DFT results

| Formula | Space group | Method | Constant-volume heat capacity at 50 K [J/(mol K)] | Constant-volume heat capacity at 100 K [J/(mol K)] | Constant-volume heat capacity at 200 K [J/(mol K)] | Constant-volume heat capacity at 298 K [J/(mol K)] | Constant-volume heat capacity at 600 K [J/(mol K)] | Constant-volume heat capacity at 1000 K [J/(mol K)] |
|---|---|---|---|---|---|---|---|---|
| ScGe3 | Cmcm | r²SCAN | 27.6 | 64.8 | 88.4 | 94.4 | 98.4 | 99.2 |